Calculated properties

compound & space group & functional & remark & result \\
\hline
CaGeN & P4/nmm & DFT-r2SCAN & - & cell volume (Z = 2) 95.16 Å³; volume per atom 15.86 Å³ \\
niobium phosphide (NbP) & I4₁md, no. 109 & PET-MAD-S 1.6 (machine-learned potential) & - & cell volume (8 atoms) 127.8 Å³ \\
HfTaPd10 & C2/m & DFT-HSE06 & - & cell volume 368.6 Å³; number of atoms in the cell 24 \\
Al₄PAs₂Sb & Pm, no. 6 & DFT-PBE & - & cell volume 195.2 Å³; number of atoms in the cell 8 \\
Ti₃NbFe & C2/m, no. 12 & DFT-r2SCAN & - & cell volume (20 atoms) 320.8 Å³ \\
Ag₂Ta₄O₁₁ & R3̄c, no. 167 & DFT-HSE06 & - & cell volume (hexagonal axes) 1235 Å³; number of atoms in the cell 102; volume per atom 12.11 Å³ \\
Rb₂PdH₄ & P4₂/mnm, no. 136 & optB86b-vdW & - & cell volume 285.5 Å³; number of atoms in the cell 14 \\
AlGaAs₂ & Cm, no. 8 & MACE-MPA-0 (machine-learned potential) & - & cell volume 378.2 Å³; number of formula units Z 4 \\
CrWCl₂F₄ & C2/m, no. 12 & DFT-PBEsol & - & cell volume (Z = 2) 295.2 Å³; volume per atom 18.45 Å³ \\
CuSn₂Zn₃O₆ & P4mm, no. 99 & rev-vdW-DF2 & - & cell volume (Z = 1) 183.8 Å³; volume per atom 15.32 Å³ \\
HfRhSn & P-62m & DFT-r2SCAN & - & cell volume (Z = 3) 168.0 Å³; volume per atom 18.67 Å³ \\
PbSn₄Se₅ & R3̄m, no. 166 & DFT-r2SCAN & - & cell volume (hexagonal axes) 831.1 Å³; number of formula units Z 3 \\
InAlAsSb & P3m1, no. 156 & revPBE & - & cell volume 121.9 Å³; number of formula units Z 1 \\
C₄H₁₄N₂O₆S₂Zn & C2/c, no. 15 & r2SCAN+rVV10 & - & cell volume (Z = 4) 1128 Å³; volume per atom 9.720 Å³ \\
CdHgS₂ & I4̄2d, no. 122 & vdW-DF3-opt2 & - & cell volume 413.9 Å³; number of formula units Z 4; volume per atom 25.87 Å³ \\
Ni₁₈MnO₂₀ & I4/mmm, no. 139 & r2SCAN+U & - & cell volume 1457 Å³; number of atoms in the cell 156 \\
BaSrAl₄S₄Se₄ & C222, no. 21 & PET-OMAD-S+D3(BJ) (machine-learned potential) & - & cell volume (28 atoms) 682.4 Å³; volume per atom 24.37 Å³ \\
MnP-type iron arsenide & - & SevenNet-0 (machine-learned potential) & doubtful: it relaxed to a cell whose proportions differ from the given one's by over 8% & cell volume (8 atoms) 107.0 Å³ \\
Mn2BiTe & Pnma & DFT-r2SCAN & - & cell volume (16 atoms) 390.1 Å³; volume per atom 24.38 Å³ \\
InBPAs & P2221 & PET-OMat-S (machine-learned potential) & - & cell volume 155.2 Å³; number of formula units Z 2 \\
CuInSe2 & P-4m2 & BEEF-vdW & - & cell volume (Z = 1) 104.4 Å³ \\
CdMgZnSSe₂ & Cc, no. 9 & DFT-PBEsol & - & cell volume 582.4 Å³; number of atoms in the cell 24 \\
smirnite (Bi₂O₂(TeO₃)) & - & DFT-r2SCAN & - & cell volume 1072 Å³; number of atoms in the cell 64 \\
Ga₂TeSe & R3m, no. 160 & DFT (LDA) & - & cell volume (hexagonal axes) 316.0 Å³; number of formula units Z 3 \\